Computed values

monoclinic HfSn2PtS8 in C2/m was studied in rMS-RPBEl, where its conventional cell volume (24 atoms) equals 564.3 Å³.
orthorhombic indium(I) bromide in Cmcm was studied in optB88-vdW, where its conventional cell volume equals 262.3 Å³, its number of formula units Z equals 4 and its volume per atom equals 32.79 Å³.
orthorhombic Ag5Ni3 in Amm2 was studied in DFT (PBEsol), where its conventional cell volume (Z = 2) equals 229.2 Å³.
Sr2ZnSb2 in Cmc21 was studied in DFT (PBEsol), where its conventional cell volume equals 621.4 Å³ and its number of atoms in the cell equals 20.
Within hybrid DFT (HSE06), tetragonal MgAg2GeSe4 in I-42m is found to have a conventional cell volume (16 atoms) of 417.7 Å³.
Within rVV10, trigonal WSn2S5Te in P3m1 is found to have a conventional cell volume (Z = 1) of 204.5 Å³.
rhombohedral MgHg3S2Te2 in R3m was studied in OFR2, where its conventional cell volume (hexagonal axes, 24 atoms) equals 711.1 Å³.
Within PET-MAD-S 1.6 (machine-learned potential), monoclinic InGa2N2As in Cm is found to have a conventional cell volume of 191.2 Å³ and a number of atoms in the cell of 12.